Task: estimate the OFR2 result for trigonal zinc niobium fluoride (ZnNbF$_{6}$) (P312, No. 149).
Answer: volume of the unit cell 100.7 Å³ and number of atoms in the cell 8